{"formula": "Cl₆CrNp", "sg": "C2/m", "case": "237Np Mössbauer spectrum", "xc": "r2SCAN+rVV10", "Np Mössbauer isomer shift with respect to NpAl₂ [mm/s]": 25}
{"formula": "Cs₃La₂NpSe₆", "sg": "C2/m", "case": "237Np Mössbauer spectrum", "xc": "r2SCAN+rVV10", "Np Mössbauer isomer shift with respect to NpAl₂ [mm/s]": 24}
{"formula": "NaNpS₄U", "sg": "Imma", "case": "237Np Mössbauer spectrum", "xc": "r2SCAN+rVV10", "Np Mössbauer isomer shift with respect to NpAl₂ [mm/s]": 20}